Crystal & Symmetry & Case & Method & Remark & Surface energy [J/m²] \\
\hline
NiAs-type AlP & P63/mmc & (10-10) surface, 18.6 Å film & PBEsol & - & 1.21 \\
Fe3 Ga1 O9 Rh2(101̄3) surface & P6₃/mcm & - & r2SCAN+U & may be polar & 1.55 \\
perovskite YTiO₃(121) surface & - & - & r2SCAN & - & 1.36 \\
Ti₂GaN MAX phase(101̄2) surface & - & - & r2SCAN & - & 2.15 \\